When ScPd8 [I4/mmm, #139] is calculated with r2SCAN meta-GGA, the reflection dip wavelength λ_dip is 440 nm and the R_min at the reflectivity dip is 51 %.